Compound & Space group & Case & Method & R(589 nm) [%] & Refractive index at a wavelength of 193 nm & k at 193 nm \\
\hline
Pb$_{3}$HgTe$_{4}$ & #123 & 4 GPa & SCAN & 65.25 & 1.243 & 1.337 \\